First-principles data

According to r²SCAN, tetragonal Ir2SnZn (I4/mmm) has an E_form of -0.18 eV/atom.